First-principles data

| formula | space group | system | functional | remark | result |
|---|---|---|---|---|---|
| Ba3Si5 | Cmcm | - | DFT (r2SCAN) | - | E_hull 2 meV atom⁻¹; crystal binding energy relative to isolated atoms 4.16 eV/atom; electronic density of states at the Fermi level N(EF) 0.44 per eV per atom; band value of the electronic specific heat coefficient 8.24 mJ/(mol K²); density 4.09 g cm⁻³ |
| SrAg2AlSe4 | I222, orthorhombic | - | r2SCAN+rVV10 | - | E_hull 27 meV atom⁻¹; crystal binding energy relative to isolated atoms 3.82 eV/atom; electronic density of states at the Fermi level N(EF) 0.34 per eV per atom; band value of the electronic specific heat coefficient 6.48 mJ/(mol K²); density 5.54 g cm⁻³ |
| CaNi2Ga | R-3m, rhombohedral | - | DFT (r2SCAN) | - | E_hull 8 meV atom⁻¹; crystal binding energy relative to isolated atoms 3.93 eV/atom; electronic density of states at the Fermi level N(EF) 0.63 per eV per atom; band value of the electronic specific heat coefficient 5.96 mJ/(mol K²); density 5.29 g cm⁻³ |
| Ti3Pd5 | P4/mmm, tetragonal | +3% biaxial strain parallel to (001) | PBEsol+DMFT | - | electronic specific heat coefficient 13.456 mJ/(mol K²) |
| MnSnSb | Fmmm, orthorhombic | - | DFT (r2SCAN) | - | E_hull 175 meV atom⁻¹; crystal binding energy relative to isolated atoms 2.99 eV/atom; electronic density of states at the Fermi level N(EF) 0.49 per eV per atom; band value of the electronic specific heat coefficient 3.48 mJ/(mol K²); density 7.56 g cm⁻³; DFT+SOC formation energy 0.021 eV/atom |
| HoCo3Cu2 | P6/mmm | - | PBEsol+DMFT | - | electronic specific heat coefficient 85.20 mJ/(mol K²) |
| ordered PbSe0.5Te0.5 | R-3m, rhombohedral | - | PET-OMAD-S (machine-learned potential) | - | lowest optical-branch frequency at the BZ center (negative for an imaginary mode) 46.89 cm⁻¹; isotropically averaged linear thermal expansion coefficient (TEC) at 300 K 14.00 ×10⁻⁶ K⁻¹; Grüneisen parameter at 300 K 1.350; Cp (300 K) 50.16 J/(mol K); S at 298.15 K 107.40 J/(mol K) |
| AgInSeS | I212121, orthorhombic | - | r2SCAN+rVV10, harmonic | - | ratio of upper to lower edge energy of the lowest-energy phonon gap with the r2SCAN meta-GGA (taken as 1 if gapless) 1.18; E_ZPE (r2SCAN) 27.5 meV atom⁻¹; vibrational entropy S_vib at 298 K (r2SCAN) 165.2 J/(mol K) |
| Sc6Ni5Ru | Cmmm, orthorhombic | - | DFT (r2SCAN) | - | E_hull 6 meV atom⁻¹; crystal binding energy relative to isolated atoms 4.98 eV/atom; electronic density of states at the Fermi level N(EF) 0.63 per eV per atom; band value of the electronic specific heat coefficient 17.9 mJ/(mol K²); density 5.85 g cm⁻³ |
| MgRu2ZnGa2 | P-3m1, trigonal | - | PBEsol+DMFT | - | electronic specific heat coefficient 6.894 mJ/(mol K²) |
| Ba6Au3P | P21/c, monoclinic | - | DFT (r2SCAN) | - | E_hull 61 meV atom⁻¹; crystal binding energy relative to isolated atoms 3.33 eV/atom; electronic density of states at the Fermi level N(EF) 0.64 per eV per atom; band value of the electronic specific heat coefficient 15.0 mJ/(mol K²); density 5.77 g cm⁻³; DFT+SOC formation energy -0.737 eV/atom |
| Y4Cu2Ga5 | P2/m, monoclinic | - | DFT (r2SCAN) | - | E_hull 172 meV atom⁻¹; crystal binding energy relative to isolated atoms 3.99 eV/atom; electronic density of states at the Fermi level N(EF) 0.65 per eV per atom; band value of the electronic specific heat coefficient 16.8 mJ/(mol K²); density 6.08 g cm⁻³ |
| amorphous Si68Zn32 oxide | - | - | r2SCAN+rVV10 | a learned potential made the glass | phonon entropy at 300 K 2.01 k_B per atom; zero-point vibrational energy 93.3 meV atom⁻¹ |
| Ac2FeAlO6 | P4/nbm | - | harmonic phonons (r2SCAN+U, with PBEsol+U's Born charges) | - | ω_upper/ω_lower of the lowest-lying phonon gap (r2SCAN+U, 1 if none) 1; zero-point energy (r2SCAN+U) 60.5 meV atom⁻¹; vibrational entropy at 298 K (r2SCAN+U) 213 J/(mol K); phonon heat capacity at 298 K in the harmonic approximation (r2SCAN+U) 198 J/(mol K) |
| V7Al | R-3m, rhombohedral | - | DFT (r2SCAN) | - | E_hull 58 meV atom⁻¹; crystal binding energy relative to isolated atoms 4.62 eV/atom; electronic density of states at the Fermi level N(EF) 1.19 per eV per atom; band value of the electronic specific heat coefficient 22.40 mJ/(mol K²); density 5.84 g cm⁻³ |
| YH2Br | P-3m1, trigonal | - | r2SCAN+rVV10 | - | vib. entropy (50 K) 7.6 J/(mol K); vib. entropy (100 K) 26.0 J/(mol K); vib. entropy (200 K) 55.6 J/(mol K); vib. entropy (298 K) 76.8 J/(mol K); vib. entropy (600 K) 126.0 J/(mol K); vib. entropy (1000 K) 170.0 J/(mol K) |
| amorphous Te38Ge31Sb23As8 | - | - | r2SCAN+rVV10 | a learned potential made the glass | phonon entropy at 300 K 5.45 k_B per atom; zero-point vibrational energy 21.3 meV atom⁻¹ |
| RuIr3Si2 | Pmc21, orthorhombic | - | DFT (r2SCAN) | - | E_hull 67 meV atom⁻¹; crystal binding energy relative to isolated atoms 6.67 eV/atom; electronic density of states at the Fermi level N(EF) 0.40 per eV per atom; band value of the electronic specific heat coefficient 5.64 mJ/(mol K²); density 15.25 g cm⁻³; DFT+SOC formation energy -0.479 eV/atom |
| Na3Mn3USe8 | R-3m | - | DFT (r2SCAN) | - | E_hull 34 meV atom⁻¹; crystal binding energy relative to isolated atoms 3.71 eV/atom; electronic density of states at the Fermi level N(EF) 0.38 per eV per atom; band value of the electronic specific heat coefficient 13.3 mJ/(mol K²); density 5.15 g cm⁻³; DFT+SOC formation energy -1.127 eV/atom |
| Y2AuTe | Cmcm | - | r2SCAN+rVV10 | - | E_hull 25 meV atom⁻¹; crystal binding energy relative to isolated atoms 5.00 eV/atom; electronic density of states at the Fermi level N(EF) 0.48 per eV per atom; band value of the electronic specific heat coefficient 4.48 mJ/(mol K²); density 7.90 g cm⁻³; DFT+SOC formation energy -1.267 eV/atom |
| WNiB2 | Pnma | - | DFT (r2SCAN) | - | E_hull 32 meV atom⁻¹; crystal binding energy relative to isolated atoms 6.59 eV/atom; electronic density of states at the Fermi level N(EF) 0.22 per eV per atom; band value of the electronic specific heat coefficient 2.08 mJ/(mol K²); density 12.07 g cm⁻³; DFT+SOC formation energy -0.325 eV/atom |
| Sc4CCl6 | Pbam | - | DFT (r2SCAN) | - | E_hull 0.0 meV atom⁻¹; crystal binding energy relative to isolated atoms 4.96 eV/atom; electronic density of states at the Fermi level N(EF) 0.36 per eV per atom; band value of the electronic specific heat coefficient 9.2 mJ/(mol K²); density 2.67 g cm⁻³ |
| La4Rh4Ge3 | C2/c, monoclinic | - | DFT (r2SCAN) | - | E_hull 0.0 meV atom⁻¹; crystal binding energy relative to isolated atoms 5.44 eV/atom; electronic density of states at the Fermi level N(EF) 0.42 per eV per atom; band value of the electronic specific heat coefficient 10.9 mJ/(mol K²); density 8.35 g cm⁻³ |
| MgS2 | Pnnm, orthorhombic | - | DFT-PBEsol | - | lowest optical-branch frequency at the BZ center (negative for an imaginary mode) 76.76 cm⁻¹; average electronic part of the relative permittivity 5.683; isotropically averaged linear thermal expansion coefficient (TEC) at 300 K 9.521 ×10⁻⁶ K⁻¹; Grüneisen parameter at 300 K 0.947; Cp (300 K) 66.39 J/(mol K); S at 298.15 K 76.86 J/(mol K) |